Simulation summary

In0.1875Al0.625Ga0.1875N/GaN heterojunction, coherently strained to (0001)-oriented GaN by HSE06 + SOC (remark: this method failed a lab check: barrier for holes) => valence band offset ΔEv (positive if lower in GaN) -0.267 eV